DFT results

rVV10 predicts that tetragonal Cu1 Ge1 O2 in P4/nmm, tetragonal has a conventional cell volume (Z = 2) of 111.1 Å³ and a volume per atom of 13.89 Å³.
r2SCAN meta-GGA gives monoclinic Al3 H1 O5 in Cc, monoclinic a conventional cell volume (36 atoms) of 287.3 Å³.
r²SCAN+D4 predicts that rhombohedral Bi4 Se2 Te1 in R-3m, rhombohedral has a conventional cell volume (hexagonal axes, 21 atoms) of 676.8 Å³.
r2SCAN meta-GGA gives Ti2Tl2C in P-3m1 a conventional cell volume of 87.00 Å³ and a number of formula units Z of 1.
N12 gives monoclinic Au1 Cu1 Pd6 in P2/m, monoclinic a conventional cell volume (8 atoms) of 118.3 Å³.
r²SCAN+rVV10 gives TiTaFeRh in F-43m a conventional cell volume (Z = 4) of 234.2 Å³.
r2SCAN meta-GGA predicts that monoclinic Cu3 In1 O6 Sc2 in C2/m, monoclinic has a conventional cell volume of 313.5 Å³ and a number of atoms in the cell of 24.
r2SCAN meta-GGA predicts that Nb3Sb2Te5 in P42/mnm has a conventional cell volume of 969.2 Å³ and a number of atoms in the cell of 40.
GGA-PBEsol gives B2 VRu in Pm-3m, cubic a conventional cell volume (Z = 1) of 26.22 Å³.
r²SCAN+rVV10 gives SnO2 in Pnma a conventional cell volume of 153.7 Å³, a number of atoms in the cell of 12 and a volume per atom of 12.81 Å³.
r²SCAN+rVV10 predicts that monoclinic Cd1 Te3 Zn2 in Cc, monoclinic has a conventional cell volume of 722.6 Å³ and a number of atoms in the cell of 24.
r²SCAN+rVV10 predicts that tetragonal Ge2 O6 Sn1 in P42/mnm, tetragonal has a conventional cell volume of 182.9 Å³ and a number of formula units Z of 2.